Computed values

rhombohedral CdSnO$_3$ (space group No. 155) was studied in SevenNet-l3i5 (machine-learned potential), where its enthalpy of formation equals -1.39 eV per atom.